Computed values

Ir2GaGe (space group P21/c, No. 14), 2 + 2 superlattice; PET-OMat-S (machine-learned potential); bulk modulus: 172 GPa
hexagonal tungsten silicide; evGW0; calculated band gap: 0.21 eV [expt.: WSi2 (hexagonal, P6222): band gap 0.4 eV (film, thermal gap from intrinsic region above 800 K, metastable phase, sheet resistivity vs temperature)]